{"formula": "Al1 Pd3", "sg": "I4/mcm", "xc": "HSE06 hybrid DFT", "unit cell volume [Å³]": 233.1, "number of formula units Z": 4}